Simulation summary

With PBE, we obtain for galena (PbS) a unit cell volume (8 atoms) of 216.4 Å³ and a volume per atom of 27.05 Å³.
With HSE06, we obtain for La24BiTi7O48 [Cm] a unit cell volume of 2586 Å³ and a number of formula units Z of 2.
With r2SCAN, we obtain for SSeZn2 [R3m, No. 160] a unit cell volume (hexagonal axes) of 253.2 Å³ and a number of formula units Z of 3.
With PBEsol, we obtain for GeO6SrTi2 [P4mm, No. 99] a unit cell volume of 128.4 Å³ and a number of atoms in the cell of 10.